| Crystal | Symmetry | Functional | Remark | Result |
|---|---|---|---|---|
| Be2Mn3O8 | R-3m | r2SCAN+U | - | volume of the unit cell (hexagonal axes) 340.9 Å³; number of formula units Z 3 |
| YIrNiP2 | I-4m2 | r²SCAN | - | cell volume 149.4 Å³; number of formula units Z 2; volume per atom 14.94 Å³ |
| TiRuCN | P3m1 | PET-OMat-S (machine-learned potential) | - | unit cell volume 40.69 Å³; number of atoms in the cell 4; volume per atom 10.17 Å³ |
| La3Ag4Sn4 | Immm | PET-MAD-S 1.6 (machine-learned potential) | - | unit cell volume (22 atoms) 556.1 Å³ |
| pyrite-type cobalt ditelluride | - | r2SCAN+rVV10 | - | volume of the unit cell (Z = 4) 254.6 Å³ |
| MgBeSi2P4 | I-4 | HSE06 | - | unit cell volume 298.9 Å³; number of atoms in the cell 16 |
| TiRh2Ge2 | I4/mmm | r²SCAN | - | unit cell volume 158.8 Å³; number of formula units Z 2 |
| Ca7Au(O2)8 | P1 | PBEsol | - | unit cell volume 298.3 Å³; number of formula units Z 1 |
| AuGaSe2 | P-3m1 | PBEsol | - | cell volume (4 atoms) 80.13 Å³ |
| Si3C2Ge | P63mc | TPSS | - | volume of the conventional unit cell (12 atoms) 156.3 Å³ |
| LaIrPb3 | I4mm | LDA | - | unit cell volume (Z = 2) 263.4 Å³ |
| Li4Tl3Pb | Im-3m | r²SCAN | - | unit-cell volume (Z = 2) 334.9 Å³ |
| Al2TaNbO8 | Immm | PBE | - | conventional cell volume (24 atoms) 253.5 Å³; volume per atom 10.56 Å³ |
| SrCa5S2Se4 | C2/m | r²SCAN | - | unit cell volume (Z = 2) 620.6 Å³; volume per atom 25.86 Å³ |
| La6GeSe5 | C2/m | r2SCAN+rVV10 | - | conventional cell volume 686.9 Å³; number of formula units Z 2 |
| InLu5N6 | C2/m | r²SCAN | - | volume of the unit cell 317.5 Å³; number of atoms in the cell 24 |
| W4TiC5 | Amm2 | HSEsol | - | volume of the unit cell (Z = 2) 203.6 Å³ |
| Na2PdNiH6 | P-3m1 | r²SCAN | - | unit-cell volume (Z = 1) 105.9 Å³ |
| Ca2MnGeSi2 | Fddd | PBE | - | conventional cell volume (96 atoms) 2064 Å³; volume per atom 21.50 Å³ |
| Hf2PdCu3 | P4mm | r²SCAN | - | cell volume V (6 atoms) 92.46 Å³; volume per atom 15.41 Å³ |
| LiHfPtGa | F-43m | PBEsol | - | cell volume 244.0 Å³; number of atoms in the cell 16 |
| Ge2SSe | Pm | r2SCAN+rVV10 | - | cell volume 359.9 Å³; number of formula units Z 4 |
| Hg3Bi2I2 | P-1 | LDA | - | cell volume 229.4 Å³; number of formula units Z 1; volume per atom 32.77 Å³ |
| GdMnSi | P4/nmm | r²SCAN | - | unit cell volume 118.4 Å³; number of formula units Z 2 |
| Al4SbPBi2 | I-4 | PBEsol | - | unit cell volume 446.0 Å³; number of atoms in the cell 16; volume per atom 27.88 Å³ |
| Ba4MnFeTa2O12 | P42/mmc | r²SCAN | - | unit cell volume 536.8 Å³; number of atoms in the cell 40; volume per atom 13.42 Å³ |
| NbNi2 | Cmcm | HSE06 | doubtful | conventional cell volume (Z = 4) 154.5 Å³ |
| RbLuMg2Se4 | R-3m | r2SCAN+rVV10 | - | volume of the conventional unit cell (hexagonal axes, 24 atoms) 664.1 Å³ |
| Mn3Fe2As2S | I4/mmm | r²SCAN | - | volume of the unit cell 247.5 Å³; number of formula units Z 2 |
| BaSiN2 | Cmce | MS-PBEl | - | volume of the conventional unit cell 494.9 Å³; number of atoms in the cell 32; volume per atom 15.46 Å³ |
| NaLaHfSnO6 | F-43m | SevenNet-0 (machine-learned potential) | - | unit cell volume 546.6 Å³; number of formula units Z 4; volume per atom 13.66 Å³ |
| HfZr2PdNi3Sb4 | Pm | SevenNet-l3i5 (machine-learned potential) | - | volume of the conventional unit cell 216.1 Å³; number of atoms in the cell 11 |